Computed values

Calculations on C24H14O4 [P-1, #2] with r2SCAN+rVV10 yield an electron density of states mass of 6.0 m_e, an effective density of conduction states at 300 K of 3.7e+20 per cm³, a distance to the next conduction band of 0.21 eV, a hole mass of 10 m_e, a hole density of states mass of 7.7 m_e and an effective density of valence states at 300 K of 5.4e+20 per cm³.
Calculations on Sr2MnS3 [Pnma, #62] with r²SCAN yield a mean spins with what they induce (Mn) of 4.91 μB.
With r2SCAN+rVV10, we obtain for amorphous SiO2-ZrO2-TiO2-B2O3 (molar ratio 75.3:12.4:9.3:3.1) (remark: a learned potential made the glass) a density of 2.624 g/cm³, a Young's modulus of 61.2 GPa, a mean coordination of the cations of 4.07, a mean bond length of 1.683 Å and a formation energy of -3.03 eV/atom.
With r2SCAN with HSE06 band edges, we obtain for Si on B's site in CaB4S7 [Pmn21] (site 4b at 0.12 0.67 0.37) a transition level above valence band (+1/-1) of 2.72 eV and a transition level below conduction band (+1/-1) of 1.05 eV.
With r2SCAN with HSE06 band edges, we obtain for interstitial Zn in 15R-ZnS [R3m] a unpaired electrons (charge +2) of 0.00, a unpaired electrons (charge +1) of 1 and a unpaired electrons (charge 0) of 0.00.
Calculations on interstitial F in CdO [Fm-3m] with the study of a defect (r2SCAN, against HSE06's band edges) yield a defect's formation energy in mid-gap, under the growth that favours it of 1.89 eV and an interstitial's formation energy in mid-gap, from its element of -1.15 eV.
Calculations on C2HCl5 [Pnma, #62] (at a pressure of 0.5 GPa) with r2SCAN+D4 yield a theoretical smallest direct gap of 4.806 eV.
Calculations on W5Si3-type Cr5Si3 with HSE06+D3 yield a magnetic moment of 0.1 μB per atom.
With r²SCAN, we obtain for Sr2PbCdCl8 [P2/m, #10] a r2SCAN gap without the coupling of 4.30 eV.
Calculations on HfAgZnIn [P4mm, #99] with PBEsol yield a lowest optical phonon at the zone centre (negative if imaginary) of 81.09 cm⁻¹.
With r²SCAN, we obtain for VFe4 [I4/m, #87] a field gradient Vzz (V) of 0.84 ×10²¹ V/m², a field gradient's asymmetry (V) of 0.00, a quadrupole coupling size (V) of 1.05 MHz, a highest NQR line (V) of 0.226 MHz, a field gradient Vzz (Fe) of 1.83 ×10²¹ V/m² and a field gradient's asymmetry (Fe) of 0.88.
Calculations on ZrMnRh4Zn2 [P4/mmm, #123] with r²SCAN yield a mean Bader charge (Zr) of 1.71 e, a mean Bader charge (Mn) of 0.86 e, a mean Bader charge (Rh) of -0.80 e and a mean Bader charge (Zn) of 0.31 e.